Computed values

Q: What does r2SCAN+rVV10 with HSE06 band edges give for hexagonal BN (0001) grown on AgScO$_{2}$ (0001)?
A: The valence-band offset (BN minus AgScO$_{2}$) is -2.25 eV and the conduction-band offset (BN minus AgScO$_{2}$) is -0.253 eV.

Task: estimate the r2SCAN+rVV10 with HSE06 band edges result for I-42m Zr3GeO8(001) on Pca21 HfO2(100).
Answer: valence-band offset (Zr$_{3}$GeO$_{8}$ minus HfO$_{2}$) -0.215 eV and conduction-band offset (Zr$_{3}$GeO$_{8}$ minus HfO$_{2}$) -0.540 eV

Task: estimate the r2SCAN+rVV10 with HSE06 band edges result for PdF$_{4}$ (110) grown on InGaO$_{3}$ (0001).
Answer: valence-band offset (PdF$_{4}$ minus InGaO$_{3}$) -1.01 eV and conduction-band offset (PdF$_{4}$ minus InGaO$_{3}$) -1.36 eV

Task: estimate the r2SCAN+rVV10 with HSE06 band edges result for TaBO$_{4}$ (110) grown on AgGaSe$_{2}$ (110).
Answer: valence-band offset (TaBO$_{4}$ minus AgGaSe$_{2}$) -3.32 eV and conduction-band offset (TaBO$_{4}$ minus AgGaSe$_{2}$) 0.581 eV

Q: What does r2SCAN+rVV10 with HSE06 band edges give for InGaP$_{2}$ (112) [zincblende (110)] grown on La$_{2}$Si$_{2}$O$_{7}$ (011)?
A: The valence-band offset (InGaP$_{2}$ minus La$_{2}$Si$_{2}$O$_{7}$) is 1.90 eV and the conduction-band offset (InGaP$_{2}$ minus La$_{2}$Si$_{2}$O$_{7}$) is -3.27 eV.

Q: What does r2SCAN+rVV10 with HSE06 band edges give for PbZrO$_{3}$ (001) grown on KMgH$_{3}$ (110)?
A: The valence-band offset (PbZrO$_{3}$ minus KMgH$_{3}$) is 0.35 eV and the conduction-band offset (PbZrO$_{3}$ minus KMgH$_{3}$) is 0.27 eV.

Task: estimate the r2SCAN+rVV10 with HSE06 band edges result for MgS (100) grown on tetragonal HfO$_{2}$ (001), coincidence cell 2.
Answer: valence-band offset (MgS minus HfO$_{2}$) 3.06 eV and conduction-band offset (MgS minus HfO$_{2}$) 0.590 eV

Q: What does r2SCAN+rVV10 with HSE06 band edges give for Cu$_{2}$CdSiSe$_{4}$ (010) grown on hexagonal CdS (10-10)?
A: The valence-band offset (Cu$_{2}$CdSiSe$_{4}$ minus CdS) is 0.75 eV and the conduction-band offset (Cu$_{2}$CdSiSe$_{4}$ minus CdS) is 0.13 eV.

Task: estimate the r2SCAN+rVV10 with HSE06 band edges result for Pmc21 ScAlN2(010) [wurtzite (10-10)] on P3221 SiO2(01-11), fit 3.
Answer: valence-band offset (ScAlN$_{2}$ minus SiO$_{2}$) 3.07 eV and conduction-band offset (ScAlN$_{2}$ minus SiO$_{2}$) -0.580 eV

Q: What does r2SCAN+rVV10 with HSE06 band edges give for YF$_{3}$ (101) grown on rhombohedral InSe (0001)?
A: The valence-band offset (YF$_{3}$ minus InSe) is -4.80 eV and the conduction-band offset (YF$_{3}$ minus InSe) is 4.39 eV.

Q: What does r2SCAN+rVV10 with HSE06 band edges give for Sr$_{2}$TiO$_{4}$ (001) grown on Pb$_{2}$OClF (010)?
A: The valence-band offset (Sr$_{2}$TiO$_{4}$ minus Pb$_{2}$OClF) is 1.57 eV and the conduction-band offset (Sr$_{2}$TiO$_{4}$ minus Pb$_{2}$OClF) is 1.77 eV.

Task: estimate the r2SCAN+rVV10 with HSE06 band edges result for HfSe$_{2}$ (0001) grown on AgAlTe$_{2}$ (101).
Answer: valence-band offset (HfSe$_{2}$ minus AgAlTe$_{2}$) -0.12 eV and conduction-band offset (HfSe$_{2}$ minus AgAlTe$_{2}$) -1.08 eV

Q: What does r2SCAN+rVV10 with HSE06 band edges give for BeS (100) grown on CaO (100)?
A: The valence-band offset (BeS minus CaO) is 1.62 eV and the conduction-band offset (BeS minus CaO) is 0.386 eV.

Task: estimate the r2SCAN+rVV10 with HSE06 band edges result for Na$_{2}$PtO$_{2}$ (001) grown on AgI (110).
Answer: valence-band offset (Na$_{2}$PtO$_{2}$ minus AgI) 0.61 eV and conduction-band offset (Na$_{2}$PtO$_{2}$ minus AgI) 1.53 eV

Q: What does r2SCAN+rVV10 with HSE06 band edges give for AlP (111)B grown on YOF (0001), coincidence cell 2?
A: The valence-band offset (AlP minus YOF) is 2.40 eV and the conduction-band offset (AlP minus YOF) is -2.00 eV.

Task: estimate the r2SCAN+rVV10 with HSE06 band edges result for InGaSb$_{2}$ (100) [zincblende (110)] grown on YBO$_{3}$ (100).
Answer: valence-band offset (InGaSb$_{2}$ minus YBO$_{3}$) 4.07 eV and conduction-band offset (InGaSb$_{2}$ minus YBO$_{3}$) -2.94 eV

Q: What does r2SCAN+rVV10 with HSE06 band edges give for Sr$_{2}$TiO$_{4}$ (110) grown on hexagonal CdS (11-20)?
A: The valence-band offset (Sr$_{2}$TiO$_{4}$ minus CdS) is -0.98 eV and the conduction-band offset (Sr$_{2}$TiO$_{4}$ minus CdS) is 0.36 eV.

Q: What does r2SCAN+rVV10 with HSE06 band edges give for P-4m2 AlInAs2(112) [zincblende (110)] on Ia-3d Y3Al5O12(110)?
A: The valence-band offset (AlInAs$_{2}$ minus Y$_{3}$Al$_{5}$O$_{12}$) is 3.41 eV and the conduction-band offset (AlInAs$_{2}$ minus Y$_{3}$Al$_{5}$O$_{12}$) is -1.44 eV.

Q: What does r2SCAN+rVV10 with HSE06 band edges give for ferroelectric orthorhombic ZrO$_{2}$ (100) grown on PbTe (100)?
A: The valence-band offset (ZrO$_{2}$ minus PbTe) is -3.43 eV and the conduction-band offset (ZrO$_{2}$ minus PbTe) is 1.68 eV.

Q: What does r2SCAN+rVV10 with HSE06 band edges give for I4/mmm Bi2O2Se(103) on P-3m1 CaMg2Sb2(0001)?
A: The valence-band offset (Bi$_{2}$O$_{2}$Se minus CaMg$_{2}$Sb$_{2}$) is -1.35 eV and the conduction-band offset (Bi$_{2}$O$_{2}$Se minus CaMg$_{2}$Sb$_{2}$) is -1.58 eV.

Q: What does r2SCAN+rVV10 with HSE06 band edges give for rhombohedral Ga$_{2}$O$_{3}$ (01-12) grown on Si$_{2}$N$_{2}$O (110)?
A: The valence-band offset (Ga$_{2}$O$_{3}$ minus Si$_{2}$N$_{2}$O) is -1.05 eV and the conduction-band offset (Ga$_{2}$O$_{3}$ minus Si$_{2}$N$_{2}$O) is -3.07 eV.

Q: What does r2SCAN+rVV10 with HSE06 band edges give for WSe$_{2}$ (0001) grown on MgPSe$_{3}$ (0001)?
A: The valence-band offset (WSe$_{2}$ minus MgPSe$_{3}$) is 1.66 eV and the conduction-band offset (WSe$_{2}$ minus MgPSe$_{3}$) is 0.07 eV.

Task: estimate the HSE result for CuGaSe$_{2}$ (101) grown on ZnGeAs$_{2}$ (101), coincidence cell 2 (remark: this method missed its lab check).
Answer: valence-band offset (CuGaSe$_{2}$ minus ZnGeAs$_{2}$) -0.77 eV and conduction-band offset (CuGaSe$_{2}$ minus ZnGeAs$_{2}$) -0.45 eV

Q: What does r2SCAN+rVV10 with HSE06 band edges give for SrCl$_{2}$ (110) grown on PrNbO$_{4}$ (110) (remark: 4f levels left out)?
A: The valence-band offset (SrCl$_{2}$ minus PrNbO$_{4}$) is -0.28 eV and the conduction-band offset (SrCl$_{2}$ minus PrNbO$_{4}$) is 1.13 eV.